Computed values

monoclinic Ga$_2$S$_3$ / r2SCAN+rVV10 / unit cell volume (Z = 4) 426.8 Å³
NiSnSb$_2$ (space group R3m, #160) / DFT-LDA / unit-cell volume (hexagonal axes) 323.4 Å³ / number of formula units Z 3
Ba$_2$Mg$_4$Cu$_{11}$ (space group P-3m1, #164) / DFT (PBEsol) / unit cell volume (Z = 1) 338.0 Å³
3R-Ta$_2$CS$_2$ / r2SCAN+rVV10 / volume of the conventional unit cell (hexagonal axes, 15 atoms) 237.3 Å³
rutile VO$_2$ / r2SCAN+U / unit-cell volume 58.98 Å³ / number of atoms in the cell 6
rock-salt SnSe (space group Fm-3m) / PET-OMAD-S (machine-learned potential) / unit cell volume (Z = 4) 210.3 Å³ / volume per atom 26.28 Å³
Si$_4$CGe$_3$ (space group P-4m2, #115) / rev-vdW-DF2 / cell volume 149.0 Å³ / number of atoms in the cell 8 / volume per atom 18.62 Å³
C$_{22}$H$_{12}$O$_2$ (space group P1, #1) / rVV10 / unit cell volume 687.2 Å³ / number of atoms in the cell 72